HSE06 run on Na₂Li(NH₂)₃ [P4₂/m], C_N center, site 8k at 0.2 0.72 0.34 finished: transition level ε(+1/0) measured from the VBM = 1.66 eV, transition level ε(+1/0) measured down from the CBM = 2.33 eV, transition level ε(0/-1) measured from the VBM = 2.90 eV, transition level ε(0/-1) measured down from the CBM = 1.09 eV
r2SCAN with HSE06 band edges run on YIn₃S₆ (yttrium indium sulfide) [P2₁/m], Sᵢ center finished: zero-phonon line (ZPL) for hole capture at q = +1 = 1.01 eV, Franck-Condon shift dFC for capture of a hole by a center of charge +1 = 0.89 eV
r2SCAN+rVV10 run on Tb₆NiBr₁₀ (terbium nickel bromide) [P1̄] (remark: 4f levels left out) finished: ∂Eg/∂p = -96.2 meV/GPa, computed volumetric deformation potential of the energy gap = 2.17 eV, computed volume deformation potential of the minimum direct band gap = 2.32 eV, bulk modulus B = 22.6 GPa
r2SCAN run on Ba₂PdO₃ (barium palladium oxide) [Immm], (001) facet finished: surface energy γ = 0.5 J/m^2
OFR2 run on Mg-Zr-Pd-Cu compound MgZrPdCu [F4̄3m] finished: mean atomic volume = 16 Å3/atom
MACE-MPA-0 (machine-learned potential) run on Mg₃BN₃ [P4/mmm], Be_Mg center (4-fold site), 1 in 12 finished: ΔE_sub = 0.4 eV
r2SCAN run on Dy₂W₃O₁₂ (dysprosium tungsten oxide) [C2/c], at 600 K finished: lattice thermal conductivity = 1.3 W m⁻¹ K⁻¹, isotopically pure lattice thermal conductivity = 1.3 W m⁻¹ K⁻¹, lattice thermal conductivity including grain-boundary scattering (100 nm grains) = 1.2 W m⁻¹ K⁻¹, phonon thermal diffusivity = 0.46 mm²/s, isochoric heat capacity per unit volume = 2.80 MJ/(m³ K), specific-heat-weighted anharmonic phonon linewidth in percent of frequency = 5.5
r2SCAN+U+rVV10 run on Rb₄MnBr₆ (rubidium manganese bromide) [R3̄c], at 300 K finished: median mean free path (MFP) of heat-conducting phonons = 6.9 nm, median velocity of the phonons responsible for heat conduction = 1.4 km/s, median lifetime of heat-carrying phonons = 4.3 ps
HSE06 with spin–orbit coupling run on KHTeOF₄ [P2₁], holes (remark: The holes are so heavy that they may hop rather than move in bands, which the calculation assumes) finished: S (900 K, doping 1e+18 cm⁻³) = 848 μV K⁻¹, S (900 K, doping 1e+19 cm⁻³) = 649 μV K⁻¹, S (900 K, doping 1e+20 cm⁻³) = 450 μV K⁻¹, S (900 K, doping 1e+21 cm⁻³) = 248 μV K⁻¹
r2SCAN+rVV10 with HSE06 band edges run on Sr₂ZnN₂(001) grown on Sr₃BiN(100) finished: conduction band offset of Sr₂ZnN₂ with respect to Sr₃BiN = 0.577 eV
r2SCAN+rVV10 run on Fm-3m LiCl(100) on P-4m2 HgCdTe2(100) [zincblende (110)] finished: work per unit area to separate the interface into two free surfaces = 0.173 J/m^2, shortest nearest-neighbour distance across the interface = 3.18 Å, potential step due to the interface dipole = 0.0691 eV
r2SCAN with HSE06 band edges run on In₆WO₁₂ (indium tungsten oxide) [R3̄], F_O center, site 18f at 0.02 0.18 0.88 (remark: further charges may be stable) finished: PL FWHM (300 K, hole capture, initial charge 0) = 0.67 eV